{"formula": "TaCrCo", "sg": "Amm2", "xc": "r²SCAN", "total spin moment per formula unit [μB]": 1.73}